DFT results

Calculations on La2PdIn2 in C2/m with r2SCAN yield an interband ε2 (0.5 eV) of 52, an interband ε2 (0.75 eV) of 38, an interband ε2 (1 eV) of 34, an interband ε2 (1.25 eV) of 24, an interband ε2 (1.5 eV) of 19 and an interband ε2 (2 eV) of 16. Calculations on Ba3Sc2IrO9 in Immm with r2SCAN yield a density of 6.69 g/cm³, an energy above competing phases of 11 meV/atom and a cohesive energy of 5.98 eV/atom. Calculations on Se vacancy in CuMg2GaSe4 in I-42m (in the growth that favours it most) with r2SCAN with HSE06 band edges yield a formation energy with Fermi level in mid gap of 2.46 eV. With r2SCAN, we obtain for HgPdP2O7 in C2/c a rms displacement at 298 K (Hg, a) of 0.104 Å, a rms displacement at 298 K (Hg, b) of 0.142 Å, a rms displacement at 298 K (Hg, c) of 0.111 Å, a rms displacement at 298 K (Pd, a) of 0.089 Å, a rms displacement at 298 K (Pd, b) of 0.108 Å and a rms displacement at 298 K (Pd, c) of 0.095 Å.